Task: estimate the r2SCAN with spin–orbit coupling result for niobium tetratelluride in P4/mcc (remark: The undoped crystal's own electrons and holes change the coefficient by 10 μV/K or more up to 10²¹ per cm³ at 300 K, up to 10²¹ at 600 K and up to 10²¹ at 900 K, and the second set's often at heavier doping and lower temperature too. Those values, of which some even have their sign reversed, hang on the overlap, and on giving electrons and holes the same relaxation time. r2SCAN can close a real gap. HSE06 gives these bands no gap).
Answer: undoped electrical conductivity over relaxation time along the a axis at 300 K 66 ×10¹⁸ per Ω m s, undoped electrical conductivity over relaxation time along the a axis at 600 K 66 ×10¹⁸ per Ω m s, undoped electrical conductivity over relaxation time along the a axis at 900 K 65 ×10¹⁸ per Ω m s, intrinsic c-axis conductivity normalised by the relaxation time τ at 300 K 180 ×10¹⁸ per Ω m s, intrinsic c-axis conductivity normalised by the relaxation time τ at 600 K 180 ×10¹⁸ per Ω m s and intrinsic c-axis conductivity normalised by the relaxation time τ at 900 K 170 ×10¹⁸ per Ω m s

Q: What does r2SCAN with spin–orbit coupling give for α-PbO2 in Pbcn (remark: The undoped crystal's own electrons and holes change the coefficient by 10 μV/K or more up to 10²¹ per cm³ at 300 K, up to 10²¹ at 600 K and up to 10²¹ at 900 K, and the second set's often at heavier doping and lower temperature too. Those values, of which some even have their sign reversed, hang on the overlap, and on giving electrons and holes the same relaxation time. r2SCAN can close a real gap)?
A: The undoped conductivity σ divided by scattering time τ at 300 K is 3.2 ×10¹⁸ per Ω m s, the undoped conductivity σ divided by scattering time τ at 600 K is 8.1 ×10¹⁸ per Ω m s and the undoped conductivity σ divided by scattering time τ at 900 K is 14 ×10¹⁸ per Ω m s.

Task: estimate the r2SCAN with spin–orbit coupling result for KHgF3 in Pm-3m (remark: The undoped crystal's own electrons and holes change the coefficient by 10 μV/K or more up to 10¹⁸ per cm³ at 900 K, and the second set's often at heavier doping and lower temperature too. Those values hang on the gap, and on giving electrons and holes the same relaxation time. r2SCAN usually makes a gap too narrow. HSE06 gives these bands a gap of 2.16 eV).
Answer: undoped conductivity σ divided by scattering time τ at 600 K 0.0011 ×10¹⁸ per Ω m s and undoped conductivity σ divided by scattering time τ at 900 K 0.038 ×10¹⁸ per Ω m s

Q: What does r2SCAN with spin–orbit coupling give for ruthenium boride (Ru2B3) in P63/mmc (remark: The undoped crystal's own electrons and holes change the coefficient by 10 μV/K or more up to 10²¹ per cm³ at 300 K, up to 10²¹ at 600 K and up to 10²¹ at 900 K, and the second set's often at heavier doping and lower temperature too. Those values hang on the overlap, and on giving electrons and holes the same relaxation time. r2SCAN can close a real gap)?
A: The undoped electrical conductivity over relaxation time along the a axis at 300 K is 550 ×10¹⁸ per Ω m s, the undoped electrical conductivity over relaxation time along the a axis at 600 K is 550 ×10¹⁸ per Ω m s, the undoped electrical conductivity over relaxation time along the a axis at 900 K is 550 ×10¹⁸ per Ω m s, the intrinsic c-axis conductivity normalised by the relaxation time τ at 300 K is 370 ×10¹⁸ per Ω m s, the intrinsic c-axis conductivity normalised by the relaxation time τ at 600 K is 370 ×10¹⁸ per Ω m s and the intrinsic c-axis conductivity normalised by the relaxation time τ at 900 K is 380 ×10¹⁸ per Ω m s.

Task: estimate the HSE06 with spin–orbit coupling result for rhombohedral diantimony tritelluride in R-3m.
Answer: undoped electrical conductivity over relaxation time along the a axis at 600 K 1.4 ×10¹⁸ per Ω m s, undoped electrical conductivity over relaxation time along the a axis at 900 K 4.1 ×10¹⁸ per Ω m s, intrinsic c-axis conductivity normalised by the relaxation time τ at 600 K 0.27 ×10¹⁸ per Ω m s and intrinsic c-axis conductivity normalised by the relaxation time τ at 900 K 1.1 ×10¹⁸ per Ω m s

Task: estimate the HSE06 with spin–orbit coupling result for silver bismuth indium sulfide (AgBiIn4S8) in R3m.
Answer: undoped conductivity σ divided by scattering time τ at 600 K 0.017 ×10¹⁸ per Ω m s and undoped conductivity σ divided by scattering time τ at 900 K 0.22 ×10¹⁸ per Ω m s

Q: What does HSE06 with spin–orbit coupling give for magnesium mercury selenide (Mg3Hg2Se5) in I-4m2?
A: The undoped conductivity σ divided by scattering time τ at 900 K is 0.0012 ×10¹⁸ per Ω m s.

Q: What does HSE06 with spin–orbit coupling give for MgHg3Se4 in I-42m?
A: The undoped conductivity σ divided by scattering time τ at 600 K is 0.0050 ×10¹⁸ per Ω m s and the undoped conductivity σ divided by scattering time τ at 900 K is 0.083 ×10¹⁸ per Ω m s.